* Cs2MnSnO4 (I-4): r²SCAN+U net magnetic moment μ 0.00 μB/atom
* Bi2FeInO6 (R3, rhombohedral): r²SCAN+U net magnetic moment μ 0.00 μB/atom
* CoTi2Te4 (C2/m, monoclinic): DFT (r2SCAN) net magnetic moment μ 0.43 μB/atom
* MgFe3Cu2Al4 (P4/mmm, tetragonal): r²SCAN+rVV10 net magnetic moment μ 0.00 μB/atom